We ran HSE06 with spin–orbit coupling on conduction electrons in LaY7O12 in I212121 and found that its highest power factor normalised by the relaxation time at room temperature is 3.0 ×10¹⁰ W/(m K² s), its highest power factor normalised by the relaxation time at 600 K is 8.0 ×10¹⁰ W/(m K² s) and its highest power factor normalised by the relaxation time at 900 K is 13 ×10¹⁰ W/(m K² s).

We ran r2SCAN with spin–orbit coupling on conduction electrons in KNOF2 in Pnma (remark: The electrons are so heavy that they may hop rather than move in bands, which the calculation assumes) and found that its highest power factor normalised by the relaxation time at room temperature is 9.3 ×10¹⁰ W/(m K² s), its highest power factor normalised by the relaxation time at 600 K is 11 ×10¹⁰ W/(m K² s) and its highest power factor normalised by the relaxation time at 900 K is 10 ×10¹⁰ W/(m K² s).

When mobile holes (h⁺) in HgInPSe in R3m is calculated with r2SCAN with spin–orbit coupling (remark: The undoped crystal's own electrons and holes change the coefficient by 10 μV/K or more up to 10¹⁸ per cm³ at 300 K, up to 10¹⁹ at 600 K and up to 10¹⁹ at 900 K, and the second set's often at heavier doping and lower temperature too. Those values, of which some even have their sign reversed, hang on the gap, and on giving electrons and holes the same relaxation time. r2SCAN usually makes a gap too narrow. HSE06 gives these bands a gap of 0.55 eV), the highest power factor normalised by the relaxation time at room temperature is 7.4 ×10¹⁰ W/(m K² s), the highest power factor normalised by the relaxation time at 600 K is 26 ×10¹⁰ W/(m K² s) and the highest power factor normalised by the relaxation time at 900 K is 50 ×10¹⁰ W/(m K² s).

When mobile holes (h⁺) in K3LuV2O8 in P-3m1 is calculated with r2SCAN with spin–orbit coupling (remark: The holes are so heavy that they may hop rather than move in bands, which the calculation assumes), the highest power factor normalised by the relaxation time at room temperature is 5.4 ×10¹⁰ W/(m K² s), the highest power factor normalised by the relaxation time at 600 K is 5.8 ×10¹⁰ W/(m K² s) and the highest power factor normalised by the relaxation time at 900 K is 6.3 ×10¹⁰ W/(m K² s).